We ran HISS on VAu4 in No. 12 and found that its cell volume V (10 atoms) is 173.6 Å³.

We ran r2SCAN+rVV10 on KCaAt3 in No. 63 and found that its cell volume V is 851.2 Å³, its number of formula units Z is 4 and its volume per atom is 42.56 Å³.

When NaAuTe in No. 129 is calculated with r²SCAN, the cell volume V (Z = 2) is 150.6 Å³.

We ran optB88-vdW on rock salt niobium(III) nitride and found that its cell volume V (Z = 4) is 87.78 Å³.

When Pb2CGe in No. 160 is calculated with PET-OMat-S (machine-learned potential), the cell volume V (hexagonal axes) is 277.0 Å³ and the number of atoms in the cell is 12.

We ran GGA-PBE on wurtzite indium mononitride in No. 186 and found that its cell volume V is 64.24 Å³ and its number of atoms in the cell is 4.

We ran r2SCAN+U on Cu3VO4 in Pnma and found that its cell volume V is 371.5 Å³, its number of atoms in the cell is 32 and its volume per atom is 11.61 Å³.

When ZrTe2 (zirconium(IV) telluride) in No. 11 is calculated with GGA-PBEsol, the cell volume V (6 atoms) is 167.5 Å³.

When Sn4Si3C in P3m1 is calculated with r²SCAN, the cell volume V (Z = 1) is 195.1 Å³ and the volume per atom is 24.39 Å³.

When Sc3Hf in Immm is calculated with r²SCAN, the cell volume V (8 atoms) is 190.7 Å³.

When Li2SrSe2 in No. 164 is calculated with WC, the cell volume V is 114.6 Å³ and the number of atoms in the cell is 5.

We ran PET-OMAD-S (machine-learned potential) on LaY4N5 in No. 166 and found that its cell volume V (hexagonal axes, Z = 3) is 451.2 Å³.

We ran PET-MAD-S 1.6 (machine-learned potential) on AgBaF3 in No. 221 and found that its cell volume V is 90.51 Å³ and its number of formula units Z is 1.

When Rb3Y18Sn4Se17 in Cm is calculated with r²SCAN, the cell volume V is 2284 Å³ and the number of atoms in the cell is 84.

When Li3FeSi2O7 in No. 4 is calculated with r²SCAN, the cell volume V (Z = 2) is 286.8 Å³ and the volume per atom is 11.03 Å³.

We ran rev-vdW-DF2 on PbGe in No. 216 and found that its cell volume V is 270.9 Å³ and its number of formula units Z is 4.

When Y2TiRh5B2 in P4/mbm is calculated with r²SCAN, the cell volume V is 288.2 Å³, the number of atoms in the cell is 20 and the volume per atom is 14.41 Å³.

When La3Sb2S in No. 164 is calculated with LDA, the cell volume V (6 atoms) is 178.2 Å³ and the volume per atom is 29.70 Å³.

We ran MACE-MPA-0 (machine-learned potential) on Mn2Ni3 in No. 12 and found that its cell volume V (Z = 2) is 110.7 Å³.

We ran HSE on Mn16SiGe in No. 12 and found that its cell volume V is 378.2 Å³ and its number of atoms in the cell is 36.

We ran optPBE-vdW on Ti4Cd in No. 69 and found that its cell volume V (20 atoms) is 359.2 Å³ and its volume per atom is 17.96 Å³.

We ran MACE-MPA-0 (machine-learned potential) on Nb2Mo3 in R-3m and found that its cell volume V (hexagonal axes) is 249.0 Å³, its number of formula units Z is 3 and its volume per atom is 16.60 Å³.

When Ca2Pt2In in Immm is calculated with r²SCAN, the cell volume V (Z = 2) is 225.4 Å³.

When Ga4Al3N4As3 in R3m is calculated with r²SCAN, the cell volume V (hexagonal axes) is 657.5 Å³ and the number of atoms in the cell is 42.

We ran MACE-MPA-0+D3(BJ) (machine-learned potential) on AlNbO4 (aluminum orthoniobate) in No. 115 and found that its cell volume V (6 atoms) is 60.11 Å³.

We ran r²SCAN on BaInGa in No. 187 and found that its cell volume V is 98.01 Å³, its number of atoms in the cell is 3 and its volume per atom is 32.67 Å³.

When Ti2W2C3 in No. 166 is calculated with r²SCAN, the cell volume V (hexagonal axes, Z = 3) is 232.3 Å³.

We ran r2SCAN+SOC on Ti6Mo3WAl2 in No. 107 and found that its cell volume V is 384.5 Å³, its number of formula units Z is 2 and its volume per atom is 16.02 Å³.

When Hg2CdS2Br2 in No. 24 is calculated with r2SCAN+rVV10, the cell volume V (Z = 4) is 779.8 Å³.

We ran r²SCAN on Fe3Co2 in No. 123 and found that its cell volume V is 114.5 Å³ and its number of atoms in the cell is 10.

When PbCd2Se3 in No. 44 is calculated with MS1, the cell volume V is 389.6 Å³ and the number of atoms in the cell is 12.

We ran r²SCAN on V3Mn2Co in No. 164 and found that its cell volume V (6 atoms) is 71.76 Å³.